Computed values

Compound	Symmetry	Method	Result
CaSc3Pt4	P4/mmm	DFT-r2SCAN	unscreened plasma energy of free electrons 6.61 eV; lowest plasmon 11.31 eV; plasmonic quality −ε1/ε2 at 633 nm 0.84; sunlight absorbed by an opaque piece 33 %; daylight through a 10 nm film 47 %; width of hyperbolic range 0.00 eV
cubic WMn5 intermetallic	F-43m	DFT-r2SCAN	unscreened plasma energy of free electrons 2.57 eV; lowest plasmon 10.51 eV; plasmonic quality −ε1/ε2 at 633 nm 0.01; sunlight absorbed by an opaque piece 37 %; daylight through a 10 nm film 13 %; mean interband ε2 from 800 to 2500 nm 53
CaRh2GaSi	P4/nmm	DFT-r2SCAN	unscreened plasma energy of free electrons 4.47 eV; least unscreened plasma energy over polarisations 4.01 eV; lowest plasmon 14.51 eV; plasmonic quality −ε1/ε2 at 633 nm 0.50; sunlight absorbed by an opaque piece 37 %; daylight through a 10 nm film 30 %
Sr2Rh4Ge3Sb	P-4m2	DFT-r2SCAN	unscreened plasma energy of free electrons 3.59 eV; least unscreened plasma energy over polarisations 2.11 eV; lowest plasmon 14.71 eV; plasmonic quality −ε1/ε2 at 633 nm 0.63; sunlight absorbed by an opaque piece 40 %; daylight through a 10 nm film 38 %
Cu2InGe	P21/m	DFT-r2SCAN	unscreened plasma energy of free electrons 7.01 eV; least unscreened plasma energy over polarisations 6.40 eV; lowest plasmon 13.79 eV; plasmonic quality −ε1/ε2 at 633 nm 0.65; sunlight absorbed by an opaque piece 25 %; daylight through a 10 nm film 17 %
tetragonal ZrPt2Zn2 intermetallic	I4/mmm	DFT-r2SCAN	unscreened plasma energy of free electrons 5.27 eV; least unscreened plasma energy over polarisations 3.85 eV; lowest plasmon 13.19 eV; plasmonic quality −ε1/ε2 at 633 nm 0.08; sunlight absorbed by an opaque piece 40 %; daylight through a 10 nm film 29 %
orthorhombic magnesium copper silicide (MgCu3Si2)	Immm	DFT-r2SCAN	unscreened plasma energy of free electrons 5.63 eV; least unscreened plasma energy over polarisations 5.13 eV; lowest plasmon 16.72 eV; plasmonic quality −ε1/ε2 at 633 nm 0.42; sunlight absorbed by an opaque piece 36 %; daylight through a 10 nm film 41 %
monoclinic Ni2PtCu2Zn2 intermetallic	C2/m	DFT-r2SCAN	unscreened plasma energy of free electrons 5.25 eV; least unscreened plasma energy over polarisations 5.17 eV; plasmonic quality −ε1/ε2 at 633 nm 0.41; sunlight absorbed by an opaque piece 33 %; daylight through a 10 nm film 23 %; width of hyperbolic range 0.00 eV
Zr2Cu	I4/mcm	DFT-r2SCAN	unscreened plasma energy of free electrons 3.65 eV; least unscreened plasma energy over polarisations 3.55 eV; lowest plasmon 16.02 eV; plasmonic quality −ε1/ε2 at 633 nm 0.51; sunlight absorbed by an opaque piece 34 %; daylight through a 10 nm film 26 %
tetragonal scandium antimonide (Sc2Sb)	P4/nmm	DFT-r2SCAN	unscreened plasma energy of free electrons 2.92 eV; least unscreened plasma energy over polarisations 1.66 eV; lowest plasmon 15.27 eV; sunlight absorbed by an opaque piece 55 %; daylight through a 10 nm film 43 %; width of hyperbolic range 0.00 eV
monoclinic Au4GeBi5	C2/m	r2SCAN+rVV10	unscreened plasma energy of free electrons 5.57 eV; least unscreened plasma energy over polarisations 4.71 eV; lowest plasmon 10.01 eV; plasmonic quality −ε1/ε2 at 633 nm 0.86; sunlight absorbed by an opaque piece 25 %; daylight through a 10 nm film 19 %
Hf3Ni2Ru	P4/mmm	DFT-r2SCAN	unscreened plasma energy of free electrons 4.62 eV; least unscreened plasma energy over polarisations 4.00 eV; lowest plasmon 13.63 eV; sunlight absorbed by an opaque piece 44 %; daylight through a 10 nm film 31 %; width of hyperbolic range 0.00 eV
orthorhombic La2PdIn3 intermetallic	Pmm2	DFT-r2SCAN	unscreened plasma energy of free electrons 3.43 eV; least unscreened plasma energy over polarisations 1.92 eV; lowest plasmon 11.55 eV; plasmonic quality −ε1/ε2 at 633 nm 0.00; sunlight absorbed by an opaque piece 45 %; daylight through a 10 nm film 28 %
monoclinic La4RhPtAu2 intermetallic	P2/m	DFT-r2SCAN	unscreened plasma energy of free electrons 3.79 eV; least unscreened plasma energy over polarisations 3.54 eV; lowest plasmon 11.11 eV; plasmonic quality −ε1/ε2 at 633 nm 1.2; sunlight absorbed by an opaque piece 40 %; daylight through a 10 nm film 43 %
monoclinic Zr2Mo intermetallic	C2/m	DFT-r2SCAN	unscreened plasma energy of free electrons 4.50 eV; least unscreened plasma energy over polarisations 3.54 eV; lowest plasmon 12.82 eV; sunlight absorbed by an opaque piece 40 %; daylight through a 10 nm film 19 %; width of hyperbolic range 0.00 eV
cubic TiRhIrAl intermetallic	F-43m	DFT-r2SCAN	unscreened plasma energy of free electrons 3.21 eV; lowest plasmon 19.61 eV; sunlight absorbed by an opaque piece 51 %; daylight through a 10 nm film 23 %; mean interband ε2 from 800 to 2500 nm 21
tetragonal TiNbZn intermetallic	P4/nmm	DFT-r2SCAN	unscreened plasma energy of free electrons 4.36 eV; least unscreened plasma energy over polarisations 3.02 eV; lowest plasmon 11.67 eV; plasmonic quality −ε1/ε2 at 633 nm 0.42; sunlight absorbed by an opaque piece 36 %; daylight through a 10 nm film 21 %
tetragonal calcium platinum zinc germanide (Ca2Pt3ZnGe4)	P-4m2	DFT-r2SCAN	unscreened plasma energy of free electrons 5.20 eV; least unscreened plasma energy over polarisations 4.14 eV; lowest plasmon 14.62 eV; plasmonic quality −ε1/ε2 at 633 nm 0.57; sunlight absorbed by an opaque piece 37 %; daylight through a 10 nm film 38 %
hexagonal yttrium hafnium boride (YHfB4)	P6/mmm	DFT-r2SCAN	unscreened plasma energy of free electrons 5.52 eV; least unscreened plasma energy over polarisations 5.03 eV; lowest plasmon 19.88 eV; sunlight absorbed by an opaque piece 51 %; daylight through a 10 nm film 34 %; width of hyperbolic range 0.00 eV
orthorhombic BaIn2Sn6 intermetallic	Immm	DFT-r2SCAN	unscreened plasma energy of free electrons 4.33 eV; least unscreened plasma energy over polarisations 3.12 eV; lowest plasmon 11.23 eV; plasmonic quality −ε1/ε2 at 633 nm 0.22; sunlight absorbed by an opaque piece 34 %; daylight through a 10 nm film 16 %
orthorhombic SrMg4In intermetallic	Pmma	DFT-r2SCAN	unscreened plasma energy of free electrons 3.57 eV; least unscreened plasma energy over polarisations 2.81 eV; lowest plasmon 10.20 eV; plasmonic quality −ε1/ε2 at 633 nm 0.61; sunlight absorbed by an opaque piece 31 %; daylight through a 10 nm film 16 %
rhombohedral Sr2CaPd8Pt intermetallic	R-3m	DFT-r2SCAN	unscreened plasma energy of free electrons 2.90 eV; least unscreened plasma energy over polarisations 2.22 eV; lowest plasmon 8.87 eV; plasmonic quality −ε1/ε2 at 633 nm 0.34; sunlight absorbed by an opaque piece 39 %; daylight through a 10 nm film 28 %
orthorhombic CaMgAuGa intermetallic	Amm2	DFT-r2SCAN	unscreened plasma energy of free electrons 4.28 eV; least unscreened plasma energy over polarisations 3.77 eV; lowest plasmon 11.32 eV; plasmonic quality −ε1/ε2 at 633 nm 0.07; sunlight absorbed by an opaque piece 37 %; daylight through a 10 nm film 24 %
orthorhombic ScMgZr2 intermetallic	Pmm2	DFT-r2SCAN	unscreened plasma energy of free electrons 2.74 eV; least unscreened plasma energy over polarisations 1.92 eV; lowest plasmon 14.27 eV; plasmonic quality −ε1/ε2 at 633 nm 0.33; sunlight absorbed by an opaque piece 38 %; daylight through a 10 nm film 24 %